Calculated properties

Calculations on BiSb in R3m with PBE yield a volume of the conventional unit cell (hexagonal axes, Z = 3) of 208.7 Å³.
Calculations on Cd2HgS2Te in P3m1 with PET-OMAD-S (machine-learned potential) yield a cell volume V of 166.8 Å³, a number of formula units Z of 1 and a volume per atom of 27.80 Å³.
Calculations on Mg3Ag7In2 in I4/mmm with r²SCAN yield a cell volume V (24 atoms) of 439.9 Å³.
Calculations on ZnPbHg2SeTe3 in Pmm2 with r²SCAN yield a unit cell volume of 272.4 Å³, a number of formula units Z of 1 and a volume per atom of 34.05 Å³.